formula; symmetry; method; CBM effective mass [mₑ]
monoclinic InGa3Al2P6; #8; DFT-PBEsol; 0.36